First-principles data

We ran DFT-r2SCAN on Mg14NiZn [Amm2] and found that its Zn quadrupolar coupling constant CQ (absolute value) is 2.28 MHz and its frequency of the uppermost Zn NQR line is 0.644 MHz.
We ran DFT-r2SCAN on tetragonal Ni₂RhZn [I4/mmm, #139] and found that its formation energy per atom is -0.13 eV/atom.
When tetragonal Na₂InPS₄ [I-42m, #121] is calculated with SG4, the C11 is 50.10 GPa, the C12 is 17.84 GPa, the C13 is 14.44 GPa, the C33 is 32.73 GPa and the C44 is -34.41 GPa.
We ran DFT-r2SCAN on monoclinic CaYAl₃O₇ [P2₁, #4] and found that its largest component of the Pockels tensor is 1.00 pm/V, its largest EO figure of merit n³r is 5.40 pm/V and its maximum n³r/ε with ε along the applied field is 0.39 pm/V.